DFT results

We ran rev-vdW-DF2 on Nb3MoSe6Te2 [Pm] and found that its unit cell volume (12 atoms) is 275.3 Å³ and its volume per atom is 22.94 Å³.
We ran SevenNet-0 (machine-learned potential) on BaPdPO6 [P312] and found that its unit cell volume (9 atoms) is 125.9 Å³.
When Al6P2AsSb3 [P3m1] is calculated with PET-OMAD-S (machine-learned potential), the unit cell volume (Z = 1) is 299.3 Å³.
When Li4Na3AgS4 [P-43m] is calculated with DFT (PBE), the unit cell volume is 232.5 Å³ and the number of formula units Z is 1.
When Y3S3Cl [Pm-3m] is calculated with DFT (r2SCAN), the unit cell volume is 163.0 Å³ and the number of atoms in the cell is 7.
When LaY3Ta2Nb2O16 [C2] is calculated with DFT (r2SCAN), the unit cell volume (Z = 2) is 608.7 Å³.
When CoPt6Si [P4/mmm] is calculated with DFT (LDA), the unit cell volume is 112.4 Å³, the number of formula units Z is 1 and the volume per atom is 14.05 Å³.
We ran DFT (PBEsol) on LiTl2AlCl6 [Fm-3m] and found that its unit cell volume is 903.8 Å³ and its number of atoms in the cell is 40.
When alpha-Si3N4 is calculated with DFT (r2SCAN), the unit cell volume (Z = 4) is 292.6 Å³.
We ran DFT (LDA) on SrAuP [Cmcm] and found that its unit cell volume is 262.8 Å³, its number of formula units Z is 4 and its volume per atom is 21.90 Å³.
We ran PET-OMAD-S (machine-learned potential) on Cu2NI [C2] and found that its unit cell volume is 154.6 Å³ and its number of atoms in the cell is 8.
We ran DFT (r2SCAN) on Zn2SnS4 [I-4] and found that its unit cell volume is 313.5 Å³, its number of formula units Z is 2 and its volume per atom is 22.39 Å³.
When SrTiO3 [R3m] is calculated with DFT (LDA), the unit cell volume (hexagonal axes) is 172.8 Å³, the number of formula units Z is 3 and the volume per atom is 11.52 Å³.
When MnAsSiO [Pmma] is calculated with PET-OMat-S (machine-learned potential) (remark: not the ground state; doubtful: it relaxed to a cell whose proportions differ from the given one's by over 8%), the unit cell volume is 125.7 Å³, the number of formula units Z is 2 and the volume per atom is 15.71 Å³.
When HfTi3O8 [P2/c] is calculated with hybrid DFT (HSE06), the unit cell volume is 255.6 Å³, the number of formula units Z is 2 and the volume per atom is 10.65 Å³.
We ran DFT (PBEsol) on ZrZn2Sb [I-4m2] and found that its unit cell volume is 144.1 Å³ and its number of atoms in the cell is 8.